Simulation summary

Q: What does LDA give for BiTl₂FeO₆ [R3] (remark: not the ground state)?
A: The max. atomic spin moment m_s is 3.790 Bohr magnetons.

Task: estimate the r2SCAN result for HfRu₆Zn [P-6m2].
Answer: bulk modulus 246 GPa

Q: What does r²SCAN+U give for PbWF5 [C2/c]?
A: The valence-band hole effective mass at an angle of 5° to the reciprocal axis a* is 10 m0.

Task: estimate the r2SCAN result for barium trimolybdate (BaMo₃O₁₀) [P2₁/c].
Answer: bulk modulus 51 GPa

Task: estimate the Stillinger-Weber (force field) result for ordered Cd₀.₅Zn₀.₅Se₀.₂₅Te₀.₇₅ [P3m1].
Answer: wavenumber of the lowest-lying optical phonon at the Brillouin zone centre (negative if imaginary) 41.19 cm-1

Q: What does the study of doping limits (r²SCAN, against HSE06's band edges) give for HP3-silicon(IV) sulfide?
A: The n-type Fermi-level pinning position below the conduction band edge is 0.00 eV, the p-type pinning energy relative to the VBM is -0.14 eV and the higher of the two doping limits, each measured into the gap from its band edge is 0.00 eV.

Task: estimate the r²SCAN, at 300 K with vibrations result for Cu₃Cd₂Zn [P6₃/mmc].
Answer: r2SCAN volume at 300 K including vibrational effects 14.88 Å³ per atom

Q: What does r2SCAN give for Li₇Sn₃ [P2₁/m]?
A: The plasma frequency is 3.21 eV, the rms band velocity at the Fermi level is 6.73 ×10⁵ m/s, the ρ_0λ product is 33.8 ×10⁻¹⁶ Ω m², the lowest free-carrier plasma energy is 2.62 eV, the plasma frequency along the direction where it is highest is 3.70 eV and the electrical resistivity times electron mean free path (ρ·λ) for transport along the best axis is 26.5 ×10⁻¹⁶ Ω m².